Calculated properties

| crystal | space group | system | method | remark | result |
|---|---|---|---|---|---|
| L12 AgCu3 | Pm-3m | - | rev-vdW-DF2 | - | Poisson's ratio (Hill average) 0.349; longitudinal speed of sound in a polycrystal 4.516 km/s; transverse speed of sound in a polycrystal 2.173 km/s; elastic Debye temperature 308.1 K |
| Rb₂MnHgCl₆ | No. 225 | - | DFT-PBEsol | not the ground state | Poisson's ratio (Hill average) 0.372; longitudinal speed of sound in a polycrystal 3.523 km/s; transverse speed of sound in a polycrystal 1.593 km/s; elastic Debye temperature 179.1 K |
| CaPdF₆ | No. 225 | - | DFT-PBEsol | - | Poisson's ratio (Hill average) 0.334 |
| Rb₂TaBr₆ | No. 225 | - | WC | - | Poisson's ratio (Hill average) 0.272; longitudinal speed of sound in a polycrystal 2.310 km/s; transverse speed of sound in a polycrystal 1.294 km/s; elastic Debye temperature 136.0 K |
| KBaBi | No. 216 | - | SOGGA | - | Poisson's ratio (Hill average) 0.303; longitudinal speed of sound in a polycrystal 2.581 km/s; transverse speed of sound in a polycrystal 1.371 km/s; elastic Debye temperature 126.7 K |
| Ni₃PtN | No. 221 | - | optB88-vdW | - | Poisson's ratio (Hill average) 0.377; longitudinal speed of sound in a polycrystal 5.158 km/s; transverse speed of sound in a polycrystal 2.295 km/s; elastic Debye temperature 346.8 K |
| Ti4C3N | P4/mmm | - | DFT-PBEsol | - | Poisson's ratio (Hill average) 0.205; longitudinal speed of sound in a polycrystal 10.32 km/s; transverse speed of sound in a polycrystal 6.283 km/s; elastic Debye temperature 967.7 K |
| Ta₃Cu | No. 223 | - | DFT-r2SCAN | - | Poisson's ratio (Hill average) 0.331; longitudinal speed of sound in a polycrystal 4.431 km/s; transverse speed of sound in a polycrystal 2.225 km/s; elastic Debye temperature 291.2 K |
| K₂CdZnF₆ | No. 225 | on the lattice of Rb2CdZnF6 | DFT-PBEsol | - | Poisson's ratio (Hill average) 0.330; longitudinal speed of sound in a polycrystal 4.877 km/s; transverse speed of sound in a polycrystal 2.459 km/s; elastic Debye temperature 330.3 K |
| NbMoAs₂ | No. 44 | - | DFT-PBEsol | - | Poisson's ratio (Hill average) 0.272; longitudinal speed of sound in a polycrystal 6.184 km/s; transverse speed of sound in a polycrystal 3.462 km/s; elastic Debye temperature 451.1 K |